DFT results

Q: What does DFT (r2SCAN) give for ZrTiZnAl in P4mm?
A: The unit cell volume (4 atoms) is 69.20 Å³.

Task: estimate the r2SCAN+rVV10 result for Li2MoO3(OH)2 in Cc.
Answer: unit cell volume (40 atoms) 360.8 Å³ and volume per atom 9.020 Å³

Task: estimate the rev-vdW-DF2 result for Ti4S6TeSe in Cm.
Answer: unit cell volume 487.2 Å³, number of formula units Z 2 and volume per atom 20.30 Å³

Task: estimate the DFT-PBEsol result for D022 niobium trialuminide in I4/mmm.
Answer: unit cell volume (Z = 2) 125.3 Å³

Q: What does rev-vdW-DF2 give for 2H-tungsten diselenide?
A: The unit cell volume (Z = 2) is 123.7 Å³ and the volume per atom is 20.61 Å³.

Q: What does r2SCAN+SOC give for TaWMo2 in Immm?
A: The unit cell volume is 129.7 Å³ and the number of formula units Z is 2.

Q: What does DFT-PBEsol give for RbTlAu2I4 in I222?
A: The unit cell volume (Z = 2) is 602.1 Å³.

Task: estimate the MS1 result for Y2TaNbSi2 in P-4m2.
Answer: unit cell volume (6 atoms) 124.2 Å³

Task: estimate the PET-OMat-S (machine-learned potential) result for CsCl-type AgLa.
Answer: unit cell volume (Z = 1) 56.38 Å³ and volume per atom 28.19 Å³

Task: estimate the DFT-PBEsol result for Nb2TaAl in P4/mmm.
Answer: unit cell volume 68.17 Å³ and number of atoms in the cell 4

Task: estimate the PET-OMat-S+D3(BJ) (machine-learned potential) result for TlGeBiI6 in P312.
Answer: unit cell volume (9 atoms) 382.3 Å³

Task: estimate the DFT-PBEsol result for NaCaAlH6 in F-43m.
Answer: unit cell volume (Z = 4) 353.3 Å³